Simulation summary

| Formula | Symmetry | Functional | Remark | Net moment [μB/formula unit] |
|---|---|---|---|---|
| CoEuO7P2 | P-1, #2 | r2SCAN+U | - | 4.00 |
| Cu6Na2S5 | I-4m2, #119 | r²SCAN | - | 0.00 |
| B4MgMn | P6/mmm, #191 | r²SCAN | - | 0.00 |
| Fe3Sn | Pm-3m, #221 | r²SCAN | - | 7.93 |
| Pu3SeBr7 | P3m1 | r2SCAN+rVV10 | - | 15.00 |
| AuGe | Cmcm | r²SCAN | - | 0.00 |
| FeO6Pt2V | C2/c, #15 | r²SCAN | - | 0.00 |
| NaMn2BiO4 | P4/nmm | PBE+U | - | 0.00 |
| RbTl3O2F4 | Pmc21 | r2SCAN+rVV10 | - | 0.00 |
| Ca5Al2Sb6 | Pbam | HSE06 | - | 0.00 |
| EuIr2Si2 | I4/mmm | PBE0 | - | 6.97 |
| MoNiO6Sr2 | I4/m, #87 | r²SCAN | - | 0.00 |
| PdBe16Sn8Ge7As32 | P2 | r²SCAN | - | 0.00 |
| BiSbTh | Pnma, #62 | r2SCAN+rVV10 | - | 0.00 |
| Li2Ni12P7 | P-6, #174 | r²SCAN | - | 0.00 |
| FeCo4Pd | P2/m | LDA | another spin order may be lower | 9.66 |
| Bi2O6S | C2/c, #15 | r²SCAN | - | 0.00 |
| SSnTe | P21/c, #14 | r2SCAN+rVV10 | - | 0.00 |
| CuF6KZn | R-3m, #166 | r²SCAN | - | 0.00 |
| Ba2Mo2N4Sn | Pmc21, #26 | r²SCAN | - | 0.00 |
| InAsTe | Pnma | vdW-DF3-opt2 | - | 0.00 |
| HfNbO8Ti2 | Cmmm, #65 | PBE | - | 0.21 |
| Cl4CsPd4Se2 | I-4m2, #119 | r²SCAN | - | 0.00 |
| LiCoTaO4 | P4322 | PBE+U | - | 0.00 |